When europium(III) tungstate (Eu₂W₃O₁₂) (space group C2/c) is calculated with r²SCANh, the calculated bandgap is 2.21 eV.